First-principles data

According to r2SCAN+rVV10 with HSE06 band edges, Re on W's site in WMoTe2Se2 (P-6m2) has an emission width at 300 K (hole capture at charge 0) of 0.23 eV. According to HSE06, N on the O site in benitoite-type BaSi4O9 (6k position, fractional coordinates 0.4, 0.26, 0.25) has an emission width at 300 K (electron capture at charge 0) of 0.87 eV. At the r2SCAN with HSE06 band edges level, F on the O site in Ta9VO25 (No. 82) (8g site at (0.18, 0.78, 0.01)) (remark: further charges may be stable) shows an emission width at 300 K (hole capture at charge 0) of 0.71 eV. At the r2SCAN with HSE06 band edges level, a Ga-on-Ti antisite defect in Ga4TiO8 (No. 12) shows an emission width at 300 K (electron capture at charge 0) of 0.67 eV.